Computed values

When ClF₅Sc₂ (C2/m, No. 12) is calculated with r2SCAN+rVV10, the volume of the conventional unit cell is 501.1 Å³ and the number of formula units Z is 4.

We ran AM05 on GeIn₂MgN₄ (I4̄, No. 82) and found that its unit cell volume is 220.7 Å³ and its number of formula units Z is 2.

We ran PET-OMat-S (machine-learned potential) on Co₃Ni₂Si₁₀ (C2/m, No. 12) and found that its volume of the unit cell (30 atoms) is 387.4 Å³.

When ordered W₀.₂₅Mo₀.₇₅Te₂ (Pmm2, No. 25) is calculated with rVV10, the volume of the conventional unit cell is 319.2 Å³, the number of atoms in the cell is 12 and the volume per atom is 26.60 Å³.

When YCl (R-3m) is calculated with r2SCAN+D3(BJ), the cell volume V (hexagonal axes, 12 atoms) is 335.5 Å³ and the volume per atom is 27.96 Å³.

We ran PET-OMAD-S (machine-learned potential) on AsGa₆N₂P₃ (P3m1, No. 156) and found that its conventional cell volume is 208.5 Å³ and its number of formula units Z is 1.

When AsSb₃Zn₂ (P4₁, No. 76) is calculated with r²SCAN, the conventional cell volume is 696.0 Å³, the number of formula units Z is 4 and the volume per atom is 29.00 Å³.

When AgEu₂Pd₂ (C2/c, No. 15) is calculated with HSE06, the volume of the conventional unit cell (Z = 4) is 483.2 Å³.